{"formula": "InTe (indium monotelluride)", "sg": "Fm-3m", "case": "-1.2% biaxial strain in the (111) plane", "xc": "DFT-PBEsol", "lowest zone-center optical phonon frequency (negative if imaginary) [1/cm]": 91.60}